First-principles data

Q: What does r²SCAN+rVV10 give for Sn3HfS3Se5 (P3m1)?
A: The CBM effective mass is 0.51 m0.

Task: estimate the OFR2 result for Ga2Cs2AsPO (Cm).
Answer: CBM effective mass 0.32 m0

Task: estimate the HSE06+D3 result for F (Fmmm) (at 6 GPa).
Answer: CBM effective mass 1.13 m0

Q: What does r2SCAN give for Mg5Hg2S4Se3 (R3m)?
A: The CBM effective mass is 0.19 m0.

Q: What does r²SCAN+U give for UCaNa2O4 (P2/m)?
A: The CBM effective mass is 4.60 m0.

Q: What does rev-vdW-DF2 give for TiGeO4 (I-4m2) (-1.2% biaxial strain in the (001) plane) (remark: doubtful)?
A: The CBM effective mass is 1.04 m0.

Q: What does revTPSS give for HgMg7O8 (Pmmm)?
A: The CBM effective mass is 0.33 m0.

Q: What does r2SCAN give for SnLiF3 (R3m)?
A: The CBM effective mass is 0.57 m0.

Task: estimate the r²SCAN+U result for AlFeMgO4 (P4122).
Answer: CBM effective mass 10.00 m0

Task: estimate the r2SCAN result for Zn5SeS4 (I-4m2).
Answer: CBM effective mass 0.19 m0

Q: What does r2SCAN give for Sn3Ge2SiN8 (R3m) (-0.5% uniaxial strain along [1-100])?
A: The CBM effective mass is 0.22 m0.

Task: estimate the r²SCAN+U result for Mg2FeV3O11 (P-1).
Answer: CBM effective mass 16.00 m0

Task: estimate the r2SCAN result for VSr3PO8 (R3m) (remark: doubtful).
Answer: CBM effective mass 5.88 m0

Q: What does r²SCAN+rVV10 give for SrAs2Se4 (P1)?
A: The CBM effective mass is 0.35 m0.

Q: What does r2SCAN give for SnIn2MgN4 (I-42m)?
A: The CBM effective mass is 0.09 m0.

Task: estimate the rev-vdW-DF2 result for K3HF2 (P-3m1).
Answer: CBM effective mass 0.55 m0

Q: What does r²SCAN+U give for NaBaCrF6 (P312)?
A: The CBM effective mass is 12.00 m0.

Task: estimate the r2SCAN result for NaGaAs (C2/m).
Answer: CBM effective mass 0.15 m0

Task: estimate the r²SCAN+rVV10 result for C12H14CdN4O7S (Cc).
Answer: CBM effective mass 16.00 m0

Q: What does r²SCAN+D3(BJ) give for β-vanadium(V) oxide (P21/m) (+2% biaxial strain in the (001) plane, other dimensions held) (remark: doubtful)?
A: The CBM effective mass is 1.20 m0.

Q: What does r²SCAN+D3(BJ)-ATM+SOC give for C14H24Ge2 (C2/m) (remark: doubtful)?
A: The CBM effective mass is 2.38 m0.

Q: What does SG4 give for litharge (lead monoxide) (+6.75% shear strain between [100] and [001])?
A: The CBM effective mass is 0.33 m0.

Q: What does r2SCAN give for SnGe5SeTe5 (Cm) (-1.5% uniaxial strain along [001])?
A: The CBM effective mass is 0.23 m0.

Q: What does GLLB-SC give for GaLiK2F6 (Fm-3m) (at 5 GPa)?
A: The CBM effective mass is 0.82 m0.